DFT results

ZnInGaO4 (R3m), Rh-on-In substitution; DD-RSH-CAM (remark: further charges may be stable); zero phonon line (electron capture at charge +1): 2.52 eV; relaxation energy (electron capture at charge +1): 0.78 eV; mean phonon energy (electron capture at charge +1): 71 meV; lower bound on the Huang Rhys factor (electron capture at charge +1): 11.0; classical barrier to nonradiative capture (electron capture at charge +1): 0.98 eV; emission peak if radiative (electron capture at charge +1): 1.74 eV
BaMnN2 (Cmce); r2SCAN; quadrupole coupling size (Mn): 8.62 MHz; highest NQR line (Mn): 2.41 MHz
SrPd3Ge (Imma); r2SCAN; electrons per atom (filled shells, Pd 4d): 9.4; band centre from the Fermi level (filled shells, Pd 4d): -2.94 eV; electrons per atom (filled shells, Ge 4s): 1.4; band centre from the Fermi level (filled shells, Ge 4s): -9.29 eV; electrons per atom (filled shells, Ge 4p): 3.0; band centre from the Fermi level (filled shells, Ge 4p): -3.29 eV
SiC (C2/m), uniaxial [100] strain of -3.6%; OFR2; energy relative to the unstrained cell: 19.19 meV/atom; uniaxial stress, positive in tension: -15.30 GPa
CdScO(AsO4) (C2/c); r2SCAN; electrons per atom (filled shells, As 4p): 1.2; band centre from the valence band top (filled shells, As 4p): -5.16 eV; electrons per atom (filled shells, O 2p): 5.0; band centre from the valence band top (filled shells, O 2p): -2.63 eV
Rb2NaAl6F21 (C2); r2SCAN; energy above hull: 1 meV/atom; cohesive energy: 5.16 eV/atom; density: 3.20 g/cm³
YNb2Ru2 (I4/mmm); r2SCAN; colour CIELAB (L*): 75; colour CIELAB (a*): 3; colour CIELAB (b*): -2; colour CIELAB (C*): 4
C16H12Mn3N2O16 (P-1); r²SCAN+rVV10; mean Bader basin volume (N): 11.8 Å³; mean Bader basin volume (H): 3.1 Å³; mean Bader basin volume (Mn): 10.1 Å³; mean Bader basin volume (C): 7.1 Å³; mean Bader basin volume (O): 16.1 Å³
YRuSi (Pnma), (100) surface plane, Si termination above Ru; r2SCAN; tensile surface stress averaged over directions: -0.2 N/m
K3As (P63/mmc); r²SCAN+SOC (remark: The undoped crystal's own electrons and holes change the coefficient by 10 μV/K or more up to 10¹⁹ per cm³ at 600 K and up to 10²⁰ at 900 K, and the second set's often at heavier doping and lower temperature too. Those values, of which some even have their sign reversed, hang on the gap, and on giving electrons and holes the same relaxation time. r2SCAN usually makes a gap too narrow. HSE06 gives these bands a gap of 0.71 eV; The holes are so heavy that they may hop rather than move in bands, which the calculation assumes); undoped conductivity over relaxation time (a, 600 K): 0.098 ×10¹⁸ per Ω m s; undoped conductivity over relaxation time (a, 900 K): 0.80 ×10¹⁸ per Ω m s; undoped conductivity over relaxation time (c, 600 K): 0.13 ×10¹⁸ per Ω m s; undoped conductivity over relaxation time (c, 900 K): 1.1 ×10¹⁸ per Ω m s
LiCuAl2Se2S2 (C2); PBEsol; hole mass (harmonic mean over directions): 0.675 m_e
NaAcPo2 (R-3m); r²SCAN+rVV10; isochoric specific heat at 298 K: 0.147 J/(g K)
MgCu4As2 (P42/mnm); r2SCAN; root-mean-square Fermi velocity: 5.95 10⁵ m/s; plasma frequency along a: 2.54 eV; plasma frequency along b: 2.54 eV; plasma frequency along c: 4.13 eV
MgMoO4 (Cmcm); r2SCAN; vibrational free energy (50 K): 75 meV/atom; vibrational free energy (100 K): 74 meV/atom; vibrational free energy (200 K): 66 meV/atom; vibrational free energy (298 K): 50 meV/atom; vibrational free energy (600 K): -32 meV/atom; vibrational free energy (1000 K): -194 meV/atom
SrZn2O3 (Immm), T/K = 300; r2SCAN; median free path (heat carriers): 15 nm; median speed (heat carriers): 3.1 km/s; median lifetime (heat carriers): 4.9 ps
CsFeO2 (Fd-3m); r²SCAN+U; shear modulus: 22.1 GPa; Young's modulus: 60.8 GPa; Poisson ratio: 0.38; density: 4.71 g/cm³; hydrostatic bulk modulus: 82.2 GPa; universal anisotropy index: 3.3
LaHf2Ir2 (I4/mmm); r2SCAN; mean Bader basin volume (La): 22.9 Å³; mean Bader basin volume (Hf): 15.2 Å³; mean Bader basin volume (Ir): 29.4 Å³
Rb4YAc3S8 (R-3m); r²SCAN+rVV10; mean Bader basin volume (Rb): 28.8 Å³; mean Bader basin volume (Y): 15.4 Å³; mean Bader basin volume (Ac): 25.0 Å³; mean Bader basin volume (S): 36.6 Å³
LiO8 (Cm), +3% shear, axes [010] and [100]; PBEsol (remark: without LO-TO splitting); top optical phonon: 1508 cm⁻¹
PbZnTe2 (R3m), sheet, 3 layers; sX-LDA (remark: doubtful); surface electron affinity: 4.49 eV
HfZrCSb (P-6m2); r2SCAN; resistivity from phonons at 300 K (in the basal plane): 21.90 μΩ cm; resistivity from phonons at 300 K (along c): 46.38 μΩ cm; electron-phonon coupling constant λ: 0.549; electrons' mean free path at 300 K: 5.433 nm
Cr6AlGe (Pm-3); r2SCAN; log moment slope with log volume: 2.57
MnP4O11 (P21/c); r²SCAN+U; isochoric specific heat at 298 K: 0.701 J/(g K)
B1 BaTe, (210) surface plane, BaTe termination above BaTe, from the bulk band edges; r²SCAN+rVV10; surface electron affinity: 2.68 eV [measured: BaTe (cubic, Fm-3m): surface electron affinity 1.43 eV (298 K)]
Tl3In3GeBr8 (R-3m); r²SCAN+rVV10; energy above hull: 139 meV/atom; cohesive energy: 2.79 eV/atom; density: 4.98 g/cm³; formation energy with spin-orbit coupling: -0.686 eV/atom
Fm-3m Au(100) on Pmmn Cu3Sn(001); r²SCAN+rVV10; work of separation: 2.20 J/m²; shortest distance across: 2.54 Å; contact potential: 0.586 eV
YAuPb (F-43m), electrons; r²SCAN+SOC (remark: The undoped crystal's own electrons and holes change the coefficient by 10 μV/K or more up to 10²⁰ per cm³ at 300 K, up to 10²⁰ at 600 K and up to 10²⁰ at 900 K, and the second set's often at heavier doping and lower temperature too. Those values hang on the overlap, and on giving electrons and holes the same relaxation time. r2SCAN can close a real gap. HSE06 gives these bands no gap); highest power factor over relaxation time (with a coefficient of at least 100 microvolt per K, 600 K): 35 ×10¹⁰ W/(m K² s)
CaEu2Al6Ge6 (P-31m); PBEsol; energy of formation: -0.45 eV per atom
Al3C (P-3m1); r2SCAN; density: 2.89 g/cm³; energy above competing phases: 183 meV/atom; cohesive energy: 4.54 eV/atom; states at Fermi level: 0.16 per eV per atom
BaLa2MnS5 (I4/mcm); r2SCAN; net moment: 0.00 μB per atom
Tl2OsBr4Cl2 (C2/m); r²SCAN+rVV10 shifted to the HSE06 gap; calculated onset above band gap: 0.07 eV; onset of direct absorption at 10 per μm: 2.34 eV; direct absorption at 589 nm: 0.84 per μm; efficiency of an ideal solar cell 0.5 μm thick by direct absorption: 22.2 %
Na2SrMg(PO4)2 (C2/c); r2SCAN; shear modulus: 56.8 GPa; Young's modulus: 141 GPa; Poisson ratio: 0.24; density: 3.57 g/cm³; hydrostatic bulk modulus: 88.9 GPa; universal anisotropy index: 0.10